Within SevenNet-l3i5 (machine-learned potential), ZnTiO3 (Cmc2_1, orthorhombic) is found to have a unit cell volume (Z = 4) of 218.5 Å³ and a volume per atom of 10.92 Å³.
Within r²SCAN+rVV10, LiMg6Ga2AlTe9 (C222, orthorhombic) is found to have a cell volume of 2398 Å³, a number of formula units Z of 4 and a volume per atom of 31.55 Å³.
GeSb2S4 (R-3m, rhombohedral) was studied in PBEsol, where its unit cell volume (hexagonal axes) equals 456.8 Å³, its number of atoms in the cell equals 21 and its volume per atom equals 21.75 Å³.
HfTaC (P3m1, trigonal) was studied in WC, where its conventional cell volume equals 44.18 Å³, its number of atoms in the cell equals 3 and its volume per atom equals 14.73 Å³.
Ca4MgSe3F4 (R-3m, rhombohedral) was studied in r2SCAN, where its conventional cell volume (hexagonal axes) equals 674.3 Å³ and its number of formula units Z equals 3.
Ge3SiO8 (Cmmm) was studied in PBEsol, where its unit cell volume equals 216.3 Å³ and its number of formula units Z equals 2.
CdSn2Se2Te (C2) was studied in rev-vdW-DF2, where its unit cell volume equals 344.4 Å³, its number of atoms in the cell equals 12 and its volume per atom equals 28.70 Å³.
cubic perovskite BaZrO3 was studied in PBE, where its cell volume V (5 atoms) equals 75.38 Å³.
EuGdRuH6 (F-43m, cubic) was studied in r2SCAN, where its conventional cell volume equals 387.7 Å³, its number of atoms in the cell equals 36 and its volume per atom equals 10.77 Å³.
AgTaSb2Te6 (P-1) was studied in r²SCAN+rVV10, where its unit-cell volume (Z = 4) equals 1196 Å³.
Within HSE06+D3, ZnInGaO4 (R3m) is found to have a volume of the unit cell (hexagonal axes) of 239.8 Å³ and a number of formula units Z of 3.
Within optB88-vdW, HfMo3 (P4/mmm, tetragonal) is found to have a volume of the conventional unit cell (4 atoms) of 67.58 Å³.